Computed values

Within GGA-PBEsol, Hf2VCN2 (#156) is found to have an elastic constant C33 of 467.8 GPa, an elastic constant C44 of 203.2 GPa, a Drude plasma energy (mean over directions) of 4.516 eV, a Drude plasma energy (in the basal plane) of 4.849 eV, a Drude plasma energy (along c) of 3.765 eV and a resistivity times mean free path, ρλ (mean over directions) of 11.60 10⁻¹⁶ Ω m².
Within LAK, antiperovskite Sc3BPb is found to have a calculated band gap of 0.00 eV.
Within GGA-PBEsol, TaW2N3 (#187) is found to have a density of 15.96 g/cm³, a mean distance to the nearest neighbour of 2.188 Å, a lattice constant a of 2.875 Å, a lattice constant c of 8.587 Å and a mean distance from the W site to its 6 nearest neighbours of 2.185 Å.
ScNbH4 (#123) was studied in r²SCAN, where its density equals 4.73 g/cm³, its cohesive energy equals 3.81 eV/atom and its states at Fermi level equals 0.32 per eV per atom.
layered LiCoO2 (R-3m) was studied in PBEsol+U, where its calculated band gap equals 2.45 eV.
Within GGA-PBE, Cs2Li2GeO4 (#2) is found to have a density of 4.38 g/cm³, an energy above competing phases of -23 meV/atom and a cohesive energy of 4.12 eV/atom.
NbRuCuAl (#47) (under biaxial strain of +2.4% in the (001) plane, other dimensions fixed) was studied in GGA-PBEsol, where its density of states within about 0.2 eV of the Fermi level equals 0.547 states/eV per atom, its mean Fermi velocity equals 4.787 10⁵ m/s and its energy relative to the unstrained cell equals 22.40 meV/atom.
RbPd2AuO4 (#139) (spin-restricted) was studied in r²SCAN, where its density equals 7.75 g/cm³ and its cohesive energy equals 3.55 eV/atom.
RuOsBeO (#156) (wavelength: 633, thickness: 10) was studied in r²SCAN, where its least plasma energy over polarisations equals 0.00 eV, its ratio of the second-greatest to the greatest of the three principal plasma energies equals 1, its reflectance at 633 nm equals 52 %, its plasmonic quality −ε1/ε2 at 633 nm equals 0.00, its lightness L* equals 79 and its redness a* equals -1.
Fe3SnGe (#160) (-0.75% isotropic strain within the (0001) plane) was studied in GGA-PBE, where its strain normal to the (0001) plane equals 0.446 %.
Within Tersoff (force field), wurtzite GaN (P63mc) (-0.75% biaxial strain in the (0001) plane) is found to have an energy relative to the unstrained cell of 1.704 meV/atom and a mean in-plane stress, positive in tension of -3.229 GPa.
Within HSE, Sr2PdO3 (#71) is found to have a calculated least direct gap of 2.36 eV, a density of 6.08 g/cm³ and an energy above competing phases of -36 meV/atom. Measurements on it find a density of 6.06 g/cm³ (X-ray density, X-ray powder diffraction).
Within r²SCAN, TmHg3 (#194) is found to have an energy of formation of -0.38 eV per atom.
Ca3MgPt2 (#11) was studied in r2SCAN+rVV10, where its volume equals 23.4 Å³ per atom.
ZrSiO4 (#125) was studied in PBE+U+D3(BJ)-ATM, where its calculated smallest direct gap equals 3.488 eV.
Within PBE+D3, ZnTe (+1% [111] uniaxial strain) is found to have a hole mass (harmonic mean over directions) of 0.188 m_e, an energy relative to the unstrained cell of 0.627 meV/atom and a uniaxial stress, positive in tension of 0.781 GPa. When unstrained ZnTe (zinc blende, F-43m) is measured, the hole mass is 0.6 m_e (single value).
Within r²SCAN, NaBF4 (#121) is found to have a shear modulus of 15 GPa and a Young's modulus of 38 GPa.
Within MACE-MPA-0 (machine-learned potential), AgAuCuIn (#25) (m/n superlattice, m = 2, n = 2) is found to have an energy of formation of 0.00 eV per atom.
Within r²SCAN, fluorite-type LuH2 (#225) (+0.75% isotropic strain within the (001) plane) is found to have a density of states within about 0.2 eV of the Fermi level of 0.182 states/eV per atom, a mean Fermi velocity of 7.666 10⁵ m/s, a Drude plasma energy (mean over directions) of 5.245 eV, a Drude plasma energy (in the basal plane) of 5.252 eV, a Drude plasma energy (along c) of 5.233 eV and a resistivity times mean free path, ρλ (mean over directions) of 13.99 10⁻¹⁶ Ω m².
Within PET-MAD-S 1.6 (machine-learned potential), Cd2MgS2Se (I-4m2) is found to have a volume of 25.5 Å³ per atom.
AgMgInBr6 (#146) was studied in optB86b-vdW, where its density equals 4.78 g/cm³ and its energy above competing phases equals -3 meV/atom.
PtSeTe (#156) was studied in optB88-vdW, where its density of states within about 0.2 eV of the Fermi level equals 0.313 states/eV per atom.
AlN (at 20 GPa) was studied in PET-OMAD-S+D3(BJ) (machine-learned potential), where its mean lattice thermal conductivity at 300 K equals 464.7 W/(m K), its lattice thermal conductivity across the c axis at 300 K equals 464.8 W/(m K), its lattice thermal conductivity along the c axis at 300 K equals 464.6 W/(m K) and its mean lattice thermal conductivity at 300 K with a single isotope of each element equals 465.6 W/(m K). Experimentally, AlN (P63mc) at ambient pressure has a thermal conductivity of 285 W/(m K) (300 K). Experimentally, AlN (wurtzite, P63mc) at ambient pressure has a thermal conductivity of 180 W/(m K) (ceramic).
Within r²SCAN, Pt5GaBi (#123) is found to have a density of 17.43 g/cm³, an energy above competing phases of 110 meV/atom, a cohesive energy of 5.03 eV/atom and a states at Fermi level of 0.15 per eV per atom.